First-principles data

Formula & Symmetry & Theory & Result \\
\hline
MnInBrCl2 & P2_1/m & r²SCAN+U+rVV10 & E_above_hull 71 meV atom⁻¹; volumetric mass density 3.73 g/cm^3 \\
Ag2CuFeF7 & C2/c & r²SCAN+U & cell volume per atom 13.3 Å3/atom \\